1. YCaCsF6 (space group F-43m, #216): DFT (r2SCAN) unit cell volume (36 atoms) 706.0 Å³
2. BiFePb2O6 (space group P4/mmm, #123): DFT (PBEsol) unit cell volume 135.9 Å³, number of formula units Z 1
3. CsRbKSb (space group F-43m): DFT (PBEsol) unit cell volume 654.5 Å³, number of atoms in the cell 16
4. FeMn5Nb6 (space group Immm, #71): DFT (r2SCAN) unit cell volume (24 atoms) 342.0 Å³, volume per atom 14.25 Å³
5. Zr2C (dizirconium carbide) (space group R-3m, #166): DFT (r2SCAN) unit cell volume (hexagonal axes, Z = 3) 156.1 Å³
6. W2B (ditungsten boride) (space group I4/mcm, #140): DFT (PBEsol) unit cell volume 145.6 Å³, number of formula units Z 4
7. CaSnSiO5 (space group C2/c): DFT (r2SCAN) unit cell volume 392.0 Å³, number of atoms in the cell 32
8. AlCuPtNi (space group Pmmm, #47): OFR2 unit cell volume 49.83 Å³, number of atoms in the cell 4
9. Mg2Zn4TeSSe4 (space group C2/m): DFT (r2SCAN) unit cell volume 476.4 Å³, number of formula units Z 2, volume per atom 19.85 Å³
10. Sc3TeS2 (space group P-3m1, #164): rev-vdW-DF2 unit cell volume 266.7 Å³, number of formula units Z 2, volume per atom 22.23 Å³
11. AlScGaInSe6 (space group Cm, #8): SevenNet-0 (machine-learned potential) unit cell volume 481.0 Å³, number of atoms in the cell 20
12. InScAg2O4 (space group P-3m1, #164): DFT (r2SCAN) unit cell volume (Z = 1) 114.1 Å³
13. CuLaNCl (space group R3m, #160): PET-MAD-S 1.6 (machine-learned potential) unit cell volume (hexagonal axes, Z = 3) 274.9 Å³
14. GaLaSi (space group I41md, #109): DFT (PBE) unit cell volume (Z = 4) 270.6 Å³
15. SnTa2S2Se4 (space group P3m1, #156): vdW-DF2 unit cell volume 232.6 Å³, number of atoms in the cell 9
16. ordered Cd0.8Hg0.2Se (space group I-4m2, #119): PET-OMat-S (machine-learned potential) unit cell volume (20 atoms) 601.8 Å³, volume per atom 30.09 Å³